DFT results

- cubic Nb2MoRu intermetallic (Fm-3m, No. 225): PET-OMAD-S (machine-learned potential) lowest q = 0 optical phonon frequency ν_opt (minus sign if imaginary) 177.7 cm-1, coefficient of linear expansion at 300 K averaged over the three principal axes 6.485 ppm/°C, heat-capacity-weighted average of the mode Grüneisen parameters at 300 K 1.778, heat capacity Cp at 300 K 94.36 J/(mol K), 298.15 K entropy 119.64 J/(mol K)